Q: What does HSE06 hybrid DFT give for Mg6SeSTe4 (No. 8)?
A: The unit cell volume (Z = 2) is 725.6 Å³.

Q: What does SevenNet-l3i5 (machine-learned potential) give for ordered In0.75Al0.25 (No. 139) (remark: doubtful: it relaxed to a cell whose proportions differ from the given one's by over 8%)?
A: The unit cell volume (8 atoms) is 199.5 Å³.

Q: What does PBE+D3(BJ) give for Sb4S3Te3 (No. 8)?
A: The unit cell volume is 553.9 Å³ and the number of formula units Z is 2.

Task: estimate the LAK result for ScInGa2N4 (P3m1).
Answer: unit cell volume 109.1 Å³ and number of atoms in the cell 8

Q: What does r2SCAN+rVV10 give for VSb2Se7 (No. 2)?
A: The unit cell volume is 581.0 Å³ and the number of atoms in the cell is 20.

Q: What does GGA-PBEsol give for Sn5Si3 (P-43m)?
A: The unit cell volume is 233.5 Å³ and the number of atoms in the cell is 8.

Task: estimate the r2SCAN+U result for VTi2O5 (No. 63).
Answer: unit cell volume 370.9 Å³, number of atoms in the cell 32 and volume per atom 11.59 Å³

Task: estimate the r2SCAN meta-GGA result for CrAg6SiO8 (No. 141).
Answer: unit cell volume (64 atoms) 880.6 Å³

Q: What does r2SCAN meta-GGA give for TiTaNb14 (Cmmm)?
A: The unit cell volume is 574.7 Å³ and the number of atoms in the cell is 32.

Q: What does BEEF-vdW give for Al2Li3 (No. 166)?
A: The unit cell volume (hexagonal axes, Z = 3) is 238.9 Å³.

Q: What does GGA-PBEsol give for Fe5Co3Pt2 (P4/mmm)?
A: The unit cell volume (10 atoms) is 119.6 Å³.

Q: What does r2SCAN meta-GGA give for Ti2O9P2 (No. 87)?
A: The unit cell volume (26 atoms) is 455.8 Å³.

Q: What does r2SCAN+rVV10 give for Hf5Bi2N4 (No. 164)?
A: The unit cell volume (11 atoms) is 172.5 Å³.

Q: What does r2SCAN+rVV10 give for Mg2AlO2(BO3) (Pbam)?
A: The unit cell volume (36 atoms) is 318.6 Å³ and the volume per atom is 8.850 Å³.

Q: What does r2SCAN meta-GGA give for Sr4P2ClI (No. 166)?
A: The unit cell volume (hexagonal axes) is 778.4 Å³ and the number of formula units Z is 3.

Task: estimate the vdW-DF-cx result for Sn8AuNi (No. 21).
Answer: unit cell volume (Z = 2) 487.1 Å³

Q: What does r2SCAN+U give for PuAcK2O6 (No. 14)?
A: The unit cell volume (20 atoms) is 342.8 Å³ and the volume per atom is 17.14 Å³.

Q: What does r2SCAN meta-GGA give for HgCuPd6RhRuSc10 (No. 99)?
A: The unit cell volume (Z = 1) is 356.2 Å³.

Q: What does GGA-PBEsol give for SnSiGe2 (No. 122)?
A: The unit cell volume is 393.6 Å³ and the number of formula units Z is 4.

Task: estimate the r2SCAN meta-GGA result for TaMoBe4 (P-3m1).
Answer: unit cell volume 131.0 Å³ and number of formula units Z 2

Q: What does PBEsol+D3(BJ) give for Al2In4PAs5 (No. 156)?
A: The unit cell volume is 301.6 Å³ and the number of atoms in the cell is 12.

Task: estimate the HSEsol result for CsLuSnS4 (P-1).
Answer: unit cell volume 411.9 Å³ and number of atoms in the cell 14

Q: What does DFT-LDA give for AlCl3 (R-3c)?
A: The unit cell volume (hexagonal axes) is 457.1 Å³, the number of formula units Z is 6 and the volume per atom is 19.04 Å³.

Task: estimate the MACE-MPA-0 (machine-learned potential) result for Pd2Ti (No. 139).
Answer: unit cell volume (6 atoms) 93.91 Å³